Calculated properties

Calculations on NiPt4Co4 (I4/mmm, No. 139) with PBEsol+DMFT yield a coefficient of the T-linear term in the electronic heat capacity of 146.43 mJ/(mol K²). With r2SCAN, we obtain for Al8Cu4Yb (I4/mmm, No. 139) a formation energy relative to the convex hull of 0.0 meV/atom, a cohesive energy of 3.90 eV atom⁻¹, an electronic density of states at the Fermi level N(EF) of 0.24 per eV per atom, a γ_bare of 7.3 mJ/(mol K²), a theoretical density of 5.52 g cm⁻³ and a formation energy with SOC of -0.336 eV atom⁻¹. Calculations on InHf3B (Pm-3m, No. 221) with r2SCAN yield a formation energy relative to the convex hull of 18 meV/atom, a cohesive energy of 5.98 eV atom⁻¹, an electronic density of states at the Fermi level N(EF) of 0.46 per eV per atom, a γ_bare of 5.40 mJ/(mol K²), a theoretical density of 11.39 g cm⁻³ and a formation energy with SOC of -0.454 eV atom⁻¹. With r2SCAN, we obtain for MgYSi3 (Cmcm, No. 63) a formation energy relative to the convex hull of 122 meV/atom, a cohesive energy of 4.29 eV atom⁻¹, an electronic density of states at the Fermi level N(EF) of 0.41 per eV per atom, a γ_bare of 4.80 mJ/(mol K²) and a theoretical density of 3.44 g cm⁻³. With r2SCAN, we obtain for Fe-P-Co-B glass (21 at.% P, 17 at.% Co and 14 at.% B, balance Fe) (remark: a learned potential made the glass) a vibrational entropy (300 K) of 2.96 k_B per atom and a zero-point vibrational energy (ZPVE) of 49.0 meV/atom. With r2SCAN, we obtain for AlGe (Cm, No. 8) a formation energy relative to the convex hull of 92 meV/atom, a cohesive energy of 3.64 eV atom⁻¹, an electronic density of states at the Fermi level N(EF) of 0.19 per eV per atom, a γ_bare of 0.88 mJ/(mol K²) and a theoretical density of 3.97 g cm⁻³. With r2SCAN+U, we obtain for TiMnCa2O6 (P2_1/c, No. 14) an isochoric molar heat capacity at 50 K of 16 J/(mol K), an isochoric molar heat capacity at 100 K of 67 J/(mol K), an isochoric molar heat capacity at 200 K of 149 J/(mol K), an isochoric molar heat capacity at 298 K of 191 J/(mol K), an isochoric molar heat capacity at 600 K of 232 J/(mol K) and an isochoric molar heat capacity at 1000 K of 243 J/(mol K). With r2SCAN, we obtain for Mg6Sr4F19 (I23, No. 197) an isochoric molar heat capacity at 50 K of 128 J/(mol K), an isochoric molar heat capacity at 100 K of 310 J/(mol K), an isochoric molar heat capacity at 200 K of 531 J/(mol K), an isochoric molar heat capacity at 298 K of 621 J/(mol K), an isochoric molar heat capacity at 600 K of 693 J/(mol K) and an isochoric molar heat capacity at 1000 K of 713 J/(mol K).